Simulation summary

| compound | space group | method | remark | result |
|---|---|---|---|---|
| Co2Pd2N | P4/mmm | PBE | - | cell volume V (Z = 1) 60.31 Å³; volume per atom 12.06 Å³ |
| Pb2SSe | P3m1 | PBEsol | - | cell volume 109.6 Å³; number of atoms in the cell 4 |
| wurtzite GaN | P63mc | r²SCAN+D3(BJ) | - | unit cell volume (Z = 2) 45.09 Å³; volume per atom 11.27 Å³ |
| K3Na2LiAsP17 | P1 | HSE06 | - | unit cell volume (Z = 1) 632.9 Å³ |
| Mn3Al | Pm-3n | PBEsol | - | conventional cell volume 89.39 Å³; number of atoms in the cell 8 |
| vacancy-ordered double perovskite cesium hexachlorotellurate | - | LDA | - | unit cell volume 1015 Å³; number of formula units Z 4 |
| In3AlP3As | Aem2 | SevenNet-0 (machine-learned potential) | - | volume of the conventional unit cell 817.3 Å³; number of formula units Z 4; volume per atom 25.54 Å³ |
| TlTmHfSe4 | P-1 | r²SCAN+rVV10 | - | unit cell volume (Z = 2) 414.4 Å³ |
| Mg5CdS6 | P-3m1 | r²SCANh | - | unit-cell volume 216.1 Å³; number of atoms in the cell 12; volume per atom 18.01 Å³ |
| K2Sr3La2O7 | Immm | optB88-vdW | - | cell volume 519.6 Å³; number of atoms in the cell 28 |
| Ba3Sn4Bi | I4/mcm | r²SCAN+rVV10 | - | unit cell volume 1132 Å³; number of atoms in the cell 32 |
| MgCoAs | Pnma | PBEsol | - | volume of the unit cell 171.8 Å³; number of formula units Z 4 |
| Ta2NiSe5 | Cmcm | r²SCAN+rVV10 | - | volume of the conventional unit cell (Z = 4) 708.2 Å³; volume per atom 22.13 Å³ |
| In4SeS | Amm2 | PET-MAD-S 1.6 (machine-learned potential) | - | cell volume 310.7 Å³; number of formula units Z 2 |
| rutile NiF2 | P42/mnm | PBEsol | not the ground state | volume of the conventional unit cell 65.56 Å³; number of formula units Z 2; volume per atom 10.93 Å³ |
| NiAs-type ZrTe | P63/mmc | r2SCAN | - | unit cell volume 96.49 Å³; number of formula units Z 2 |
| Tc6IrSi | P-6m2 | r2SCAN | - | volume of the unit cell 111.4 Å³; number of atoms in the cell 8 |
| Te | Pmma | PBE | - | cell volume V 131.5 Å³; number of atoms in the cell 4 |
| barium manganate | Pnma | HSE06 | - | volume of the conventional unit cell (Z = 4) 370.8 Å³; volume per atom 15.45 Å³ |
| In2AlGaO6 | R3 | RPBE | - | unit cell volume (hexagonal axes) 350.4 Å³; number of formula units Z 3; volume per atom 11.68 Å³ |
| BaSn4 | Cmcm | r2SCAN | - | volume of the unit cell 613.6 Å³; number of formula units Z 4; volume per atom 30.68 Å³ |
| AlB2PAs2 | Imm2 | PBEsol | - | unit cell volume (12 atoms) 188.0 Å³ |
| SrNi2Ge2 | I4/mmm | CHGNet 0.3.0 (machine-learned potential) | - | unit cell volume 177.8 Å³; number of atoms in the cell 10; volume per atom 17.78 Å³ |
| YMg4 | I4/m | r2SCAN | - | cell volume 246.3 Å³; number of formula units Z 2 |
| Y2MoRu3 | R-3m | r²SCAN+rVV10 | - | cell volume (hexagonal axes) 324.2 Å³; number of atoms in the cell 18 |
| Nb2WAlC2 | P6_3mc | rev-vdW-DF2 | - | unit cell volume 156.0 Å³; number of atoms in the cell 12 |
| BaSrZn6In | P3m1 | r²SCAN+SOC | - | unit cell volume (9 atoms) 198.6 Å³; volume per atom 22.07 Å³ |
| C15 LaNi2 | Fd-3m | PBEsol | - | volume of the conventional unit cell (Z = 8) 378.4 Å³; volume per atom 15.77 Å³ |
| Zr2C | P-3m1 | r²SCAN+D3(BJ)-ATM | - | unit cell volume (Z = 1) 51.84 Å³ |
| SrZnBr4 | P-42_1c | r²SCAN+rVV10 | - | volume of the conventional unit cell 360.6 Å³; number of formula units Z 2 |
| MoNi | P2_1/m | r2SCAN | - | volume of the conventional unit cell 51.52 Å³; number of atoms in the cell 4 |
| Zr5Al2C3 | R-3m | PET-OMat-S (machine-learned potential) | - | unit cell volume (hexagonal axes) 497.0 Å³; number of formula units Z 3; volume per atom 16.57 Å³ |